Computed values

C12H8MnN8 in #4 by r²SCAN+rVV10 -> avg. Bader charge (Mn) 1.54 e, avg. Bader charge (C) 0.34 e, avg. Bader charge (N) -0.79 e, avg. Bader charge (H) 0.09 e
Cu6Sn5 (110) on a LaAsTe (100) substrate by r²SCAN+rVV10 (remark: this method failed a lab check: work of separation) -> ideal work of separation (W_sep) 1.09 J m-2
PtSbP in #198 by r²SCAN -> electron effective mass 0.22 m_e
cubic pyrochlore silver antimonate by BEEF-vdW -> a 10.484 Å [measured: a = 10.32 Å (pyrochlore type, X-ray powder diffraction)]
Si (100)/Zr3Si2 interface, with interfacial Pd by r²SCAN -> specific interface energy γi 0.57 J m-2
rubidium tellurite in #150, (0001)-plane biaxial strain: -1.5% by HISS -> calculated minimum direct band gap 5.495 eV, elastic strain energy 1.908 meV per atom, mean in-plane stress σ∥ (positive = tensile) -0.911 GPa
Cd2Zn3SeTe4 in #160 by PET-OMAD-S+D3(BJ) (machine-learned potential) -> lowest q = 0 optical phonon frequency ν_opt (minus sign if imaginary) 23.22 cm^-1, lattice thermal conductivity at 300 K, averaged over x, y and z 3.610 W/(m·K), basal-plane (⊥ c) lattice thermal conductivity at T = 300 K 3.993 W/(m·K), directionally averaged lattice thermal conductivity at 300 K without isotope scattering 3.674 W/(m·K)
BaPbGeO4 in #19, absolute temperature 600 K by r²SCAN -> frequency ω at which the normalized cumulative κL of 100 nm grains reaches 50% 32 cm^-1, frequency ω at which the normalized cumulative κL of 100 nm grains reaches 90% 202 cm^-1
KMnF4 in P21/c by r²SCAN+U -> me* along c 7.5 m_e, me* along b 8.0 m_e
YPdPtSn in F-43m by r²SCAN -> λ at the reflectance dip 450 nm, dip reflectivity R_dip 21 %
YZr4N6 in #63 by r²SCAN, Reuss's bound at 300 K -> Reuss bulk modulus KR at 300 K (r2SCAN) 206.5 GPa
LiTbGe in P-62m by r²SCAN with spin–orbit coupling (remark: The undoped crystal's own electrons and holes change the coefficient by 10 μV/K or more up to 10²⁰ per cm³ at 300 K, up to 10²⁰ at 600 K and up to 10²¹ at 900 K, and the second set's often at heavier doping and lower temperature too. Those values, of which some even have their sign reversed, hang on the overlap, and on giving electrons and holes the same relaxation time. r2SCAN can close a real gap. In the DFT code and without spin-orbit coupling, HSE06 gives these bands no gap) -> intrinsic Seebeck coefficient along the a axis at 300 K 1 uV/K, intrinsic Seebeck coefficient along the a axis at 600 K 21 uV/K, intrinsic Seebeck coefficient along the a axis at 900 K 34 uV/K, Seebeck tensor component Scc at 300 K without doping -64 uV/K, Seebeck tensor component Scc at 600 K without doping -60 uV/K, Seebeck tensor component Scc at 900 K without doping -52 uV/K
MoSSe monolayer (S side down)/Cu (110) by r²SCAN+rVV10 -> ideal work of separation (unrelaxed) 1.162 J m-2, height of the monolayer above the substrate surface 2.135 Å, WF of the contact 4.473 eV, vacuum-level shift ΔE_vac upon sheet adsorption -0.374 eV
Ba5GaRu2O11 in Pnma by r²SCAN -> electron density-of-states effective mass 16 m_e, effective conduction band density of states (300 K) 1.7e+21 cm^-3, splitting between the lowest CB and the next like-spin CB 0.00 eV, density of states effective mass of holes 15 m_e, VB effective density of states at 300 K 1.5e+21 cm^-3, energy separation to the next valence band of the same spin 0.00 eV
βII-lithium iron silicate by HSE06 -> calculated min. direct gap 3.72 eV
MgMnIn4S8 in #160 by r²SCAN -> electron effective mass 0.17 m_e
BiAuTe2 in #166 by r²SCAN+rVV10 shifted to the HSE06 gap -> index of refraction at 589 nm for light polarized perpendicular to the c-axis 5.01, refractive index along the c axis at 589 nm 4.85
BaThAs2 in #166 by r²SCAN+rVV10 -> electron density-of-states effective mass 0.78 m_e, effective conduction band density of states (300 K) 1.7e+19 cm^-3, gap to the next-higher conduction band 1.94 eV, mh* 0.55 m_e, density of states effective mass of holes 0.96 m_e, VB effective density of states at 300 K 2.4e+19 cm^-3
Zr3S4Te2 in P-3m1, -1% biaxial strain in the (0001) plane by r²SCAN+rVV10 -> lowest q = 0 optical phonon frequency ν_opt (minus sign if imaginary) 19.55 cm^-1
Ba2InGa4Ge3 in #115 by r²SCAN -> shortest Ga–Ge distance 2.58 Å, shortest In–Ga distance 2.76 Å, shortest Ba–Ga distance 3.48 Å
C4H4BrN2NaO3 in #15, Va_O, 8f site, fractional coordinates 0.15, 0.12, 0.37 by r²SCAN+rVV10 with HSE06 band edges (remark: further charges may be stable) -> trap level Et − Ev (0/+) 0.34 eV, trap depth Ec − Et (0/+) 4.13 eV
Na4MgNi4O10 in P1 by r²SCAN+U -> energy above the convex hull 11 meV per atom, density 4.39 g cm⁻³
MgInSn2 in #123 by r²SCAN -> reflectance at 450 nm 84 %, reflectance at 550 nm 84 %, reflectance at 633 nm 82 %, reflectance at 650 nm 82 %
Rb3U3GeSe8 in #166 by r²SCAN+rVV10 -> abs(CQ) for Ge 10.8 MHz, highest-frequency Ge NQR line 1.80 MHz